Compound  Space group  Method  Remark  Result
BaF₂(110) on top of RuO₂(100)  -  r²SCAN+rVV10  an idealized interface; this method failed its lab check  inverse interface capacitance with frozen ions 1.6 m²/F; added equivalent oxide thickness with frozen ions 0.5 Å
TaPt2  Immm  Eliashberg theory (on r²SCAN's linear response, with PBEsol's spin-orbit correction)  -  Sommerfeld coefficient γ in r2SCAN, with any correction for spin-orbit coupling 5.31 mJ/(mol K²); superconducting temperature by anisotropic Eliashberg theory in r2SCAN, with any correction for spin-orbit coupling 1.1 K; electron-phonon coupling λ 0.48; superconducting temperature by isotropic Eliashberg theory in r2SCAN, with any correction for spin-orbit coupling 0.8 K; London penetration depth without defects in r2SCAN, with any correction for spin-orbit coupling 41 nm; coherence length without defects in r2SCAN, with any correction for spin-orbit coupling 756 nm